Computed values

Formula; Symmetry; Functional; Maximum thickness-shear electromechanical coupling coefficient k² [%]; Largest effective transverse piezoelectric coefficient of a clamped film [C m⁻²]; (e31,f²/ε)_max [GPa]
Co4B6O13; I-43m; r2SCAN+U and HSE06; 0.2; 0.13; 0.3
orthorhombic CaB3O5(OH); Pna21, No. 33; r²SCAN; 2.5; 0.28; 1.3
tetragonal ordered BeTe0.5S0.5; I-42d, No. 122; r²SCAN; 1.5; 0.27; 1.0
chalcopyrite ZnGeP2; I-42d, No. 122; r²SCAN; 0.1; 0.10; 0.1
gamma-SeO2; Pmc21; r2SCAN+rVV10 and r2SCAN; 27.5; 0.53; 2.5
trigonal Sr2LaF7; P3m1, No. 156; r²SCAN; 8.3; 0.79; 6.0
orthorhombic Sr2ZnZrS5; Cmc21, No. 36; r²SCAN; 0.5; 0.24; 0.4
monoclinic SrTi2O5; C2, No. 5; r²SCAN; 2.4; 0.86; 2.6
cubic Cs3BiSe3; P213, No. 198; r2SCAN+rVV10 and r2SCAN; 0.0; 0.01; 0
monoclinic Zn3(BO3)(PO4); Cm, No. 8; r²SCAN; 15.0; 1.15; 15.1